First-principles data

At the rigid-ion Morse (force field) level, monoclinic Sn₂GeSiO₈ (space group P2/m) shows a volume of the conventional unit cell (12 atoms) of 124.3 Å³.
According to LDA, MgZn3O4 (space group P3m1) has a unit cell volume of 91.63 Å³, a number of atoms in the cell of 8 and a volume per atom of 11.45 Å³.